According to r²SCAN, Zr2SiAs3 (No. 115) has a unit-cell volume (6 atoms) of 111.3 Å³.
At the PBEsol level, La2PbSnO6 (No. 148) shows a conventional cell volume (hexagonal axes, 30 atoms) of 476.4 Å³.
According to r2SCAN+U, CoOF (Pmn21) has a conventional cell volume (Z = 2) of 62.82 Å³.
At the HSE06+D3 level, ScClF2 (No. 63) shows a unit cell volume (Z = 4) of 272.2 Å³.
According to r²SCAN, MnFeSn4 (No. 125) has a unit-cell volume of 240.7 Å³ and a number of formula units Z of 2.
At the HSE06 level, BaRh3Zn2 (No. 191) shows a unit-cell volume (6 atoms) of 108.9 Å³.
At the PBEsol level, Sc3CrN4 (No. 13) (remark: not the ground state) shows a volume of the unit cell of 166.6 Å³ and a number of atoms in the cell of 16.
According to LDA, Hg2STe (No. 160) has a unit cell volume (hexagonal axes) of 350.2 Å³, a number of formula units Z of 3 and a volume per atom of 29.19 Å³.
At the SevenNet-0 (machine-learned potential) level, CsTlCl3 (No. 221) shows a cell volume (Z = 1) of 174.3 Å³.
According to r2SCAN+rVV10, RbMgF3 (No. 63) has a cell volume V (20 atoms) of 288.0 Å³.
At the r²SCAN level, BaS2O7 (No. 2) shows a conventional cell volume of 370.0 Å³, a number of formula units Z of 2 and a volume per atom of 18.50 Å³.
At the PBE level, berlinite (AlPO4) shows a unit cell volume of 247.3 Å³, a number of formula units Z of 3 and a volume per atom of 13.74 Å³.
According to r²SCAN, Rh8CoNi (P2/m) (remark: doubtful) has a unit cell volume (10 atoms) of 132.5 Å³.
According to PBEsol, TiPtCu (No. 187) has a unit cell volume (Z = 1) of 42.49 Å³.
At the GFN1-xTB (tight binding) level, B3AlNAs3 (Amm2) shows a cell volume V of 203.8 Å³ and a number of atoms in the cell of 16.
According to vdW-DF3-opt1, InGa2AlP4 (No. 111) has a cell volume of 172.6 Å³ and a number of formula units Z of 1.
According to HSE06, YSe2 (C2/m) has a cell volume V of 317.5 Å³ and a number of atoms in the cell of 12.
According to HISS, Zr4V3CrGe4 (No. 12) has a cell volume V of 393.0 Å³ and a number of atoms in the cell of 24.
At the r2SCAN+U level, Co2FeO4 (Imma) shows a unit-cell volume of 283.4 Å³, a number of atoms in the cell of 28 and a volume per atom of 10.12 Å³.
According to r²SCAN, Mn3Si (Fm-3m) has a volume of the conventional unit cell of 179.8 Å³ and a number of formula units Z of 4.
According to GFN1-xTB (tight binding), WMoSSe3 (No. 6) (remark: doubtful: it relaxed to a cell whose proportions differ from the given one's by over 8%) has a volume of the conventional unit cell of 224.9 Å³ and a number of formula units Z of 2.
At the SevenNet-l3i5 (machine-learned potential) level, Li2BiSbO6 (No. 146) shows a unit cell volume (hexagonal axes) of 373.1 Å³ and a number of atoms in the cell of 30.
At the r²SCAN level, BaMg2Sn (No. 139) shows a unit-cell volume of 562.2 Å³ and a number of atoms in the cell of 16.
At the MACE-MPA-0 (machine-learned potential) level, CuZnSTe (No. 160) shows a cell volume (hexagonal axes, Z = 3) of 277.2 Å³.
According to PBE, K2BaSn4 (No. 109) has a volume of the conventional unit cell of 1194 Å³ and a number of formula units Z of 4.
At the r2SCAN+U level, Ni2HfSnO6 (No. 146) shows a unit cell volume (hexagonal axes, 30 atoms) of 334.2 Å³.
According to r2SCAN+rVV10, KBaPdTaO6 (No. 160) has a volume of the unit cell (hexagonal axes, Z = 6) of 769.8 Å³ and a volume per atom of 12.83 Å³.
At the r2SCAN+rVV10 level, BaAu2 (No. 191) shows a unit-cell volume of 82.74 Å³ and a number of atoms in the cell of 3.
At the r²SCAN level, TaNbRhIr (No. 119) shows a unit cell volume of 125.8 Å³ and a number of atoms in the cell of 8.
At the r²SCAN level, CaGaSiN3 (No. 26) shows a unit cell volume of 289.4 Å³ and a number of formula units Z of 4.
At the rev-vdW-DF2 level, CrGaS2Cl2 (No. 25) shows a unit cell volume of 121.5 Å³ and a number of formula units Z of 1.
At the r²SCAN level, Co2GaSn (No. 225) shows a cell volume V of 214.2 Å³ and a number of atoms in the cell of 16.